Simulation summary

tetragonal K2CaNI in P4/mmm, No. 123; PET-MAD-S 1.6 (machine-learned potential); unit cell volume (5 atoms) 151.2 Å³
cubic WRu2Cu in Fm-3m, No. 225; LDA; cell volume (16 atoms) 212.7 Å³
orthorhombic WRu2Ir in Cmcm, No. 63; HSEsol; unit cell volume (Z = 4) 219.2 Å³
orthorhombic Sr2CaWO6 in Pmmn, No. 59; PBEsol; conventional cell volume (Z = 2) 285.3 Å³
trigonal Lu2CoGa3 in P-3m1, No. 164; r2SCAN+rVV10; cell volume V (24 atoms) 426.0 Å³
tetragonal FeCo2Ni in P4/mmm, No. 123; PBE; volume of the unit cell (4 atoms) 44.30 Å³
tetragonal CrSeO6 in P4/mmm, No. 123; CHGNet 0.3.0 (machine-learned potential); volume of the unit cell (Z = 1) 98.02 Å³
trigonal Pt3Ag2Cu in P-3m1, No. 164; r²SCAN; cell volume V (Z = 1) 91.35 Å³
rhombohedral BaTh(BO3)2 in R-3, No. 148; r²SCAN; unit cell volume (hexagonal axes) 450.9 Å³; number of formula units Z 3
tetragonal TaNb2Mo3 in P4/mmm, No. 123; r²SCAN; unit-cell volume (Z = 1) 99.95 Å³
orthorhombic Tl4Au4Se2TeS in Imm2, No. 44; r2SCAN+SOC; volume of the conventional unit cell 716.2 Å³; number of formula units Z 2
monoclinic Fe2PtCo4Ni2 in C2/m, No. 12; MACE-MPA-0 (machine-learned potential); unit cell volume 212.8 Å³; number of formula units Z 2
Tm2ScAs2 in P4/mbm; PBE; conventional cell volume 219.8 Å³; number of formula units Z 2; volume per atom 21.98 Å³
cubic PaO in Pm-3m, No. 221; r²SCAN; cell volume (Z = 3) 104.3 Å³
Ni2In-type MnPtGa; HSE06; unit-cell volume (6 atoms) 93.00 Å³
tetragonal ZnGa2GeN4 in I-42m, No. 121; r²SCAN; unit cell volume (Z = 2) 182.3 Å³